AcH2F6 (C2/m)
functional: r2SCAN shifted to the HSE06 gap
optical absorption edge at 1 μm⁻¹ (direct transitions only): 4.23 eV
theoretical optical absorption onset relative to Eg: 0.19 eV
optical absorption edge at 10 μm⁻¹ (direct transitions only): 4.50 eV
absorption coefficient at 589 nm from direct transitions: 0.00 per μm
η_max of an ideal 0.5 μm thick solar cell (direct transitions only): 0.0 %

FeSc3O6 (Cmc21, orthorhombic), ISPIN = 1
functional: MS0
remark: doubtful: it includes the strain energy of another functional's geometry
energy relative to the ferromagnetically initialized state: 1182 meV per Fe atom

Nb4Zr4SiGe3 (I4mm, tetragonal)
functional: r2SCAN+SOC
E_f: -0.8 eV atom⁻¹

Sn3AuLa2 (Fmmm, orthorhombic)
functional: r²SCAN
Fermi-level DOS projected onto La 5d orbitals (per eV per La atom): 0.67
Fermi-level DOS projected onto La 4f orbitals (per eV per La atom): 0.075
Fermi-level DOS projected onto Au 5d orbitals (per eV per Au atom): 0.072
Fermi-level DOS projected onto Sn 5s orbitals (per eV per Sn atom): 0.049
Fermi-level DOS projected onto Sn 5p orbitals (per eV per Sn atom): 0.15

W2Fe5SiB2 (P4/mbm)
functional: r²SCAN
maximum spin moment within an atomic sphere: 0.95 μ_B
ΔE (lowest non-altermagnetic order minus lowest altermagnetic order): -4.4 meV per magnetic atom

AgCs4Br3 (Cmmm, orthorhombic)
functional: HSE
theoretical direct band gap: 2.73 eV
theoretical electronic band gap Eg with SOC included: 2.60 eV

Ni15Mn2Ca2 (R-3m, rhombohedral)
functional: r2SCAN + spin-orbit coupling
MAE density: 1.43 MJ/m³
magnetocrystalline anisotropy energy: 0.13 meV per magnetic atom
magnetic anisotropy field HK: 4.5 T
hardness parameter κ: 1.69
upper limit of the energy product: 125 kJ/m³
μ₀M_spin: 0.79 T

ordered Mg0.75Cd0.25O (P4/nmm, tetragonal)
functional: r²SCAN
electron effective mass m*: 0.34 m0